Calculated properties

Q: What does WC give for fluorite-type Al₂Pt (Fm-3m)?
A: The cell volume V is 210.0 Å³, the number of formula units Z is 4 and the volume per atom is 17.50 Å³.

Task: estimate the r2SCAN result for Sc₂Ge₂O₇ (P2₁/c).
Answer: unit cell volume (22 atoms) 270.8 Å³

Task: estimate the r2SCAN result for Ti₂N₂Se (P6₃/mmc).
Answer: unit cell volume (10 atoms) 128.1 Å³ and volume per atom 12.81 Å³

Q: What does PET-OMat-S (machine-learned potential) give for Ti₂ZrHfSi₄Ge₄ (P2)?
A: The volume of the conventional unit cell is 195.8 Å³ and the number of formula units Z is 1.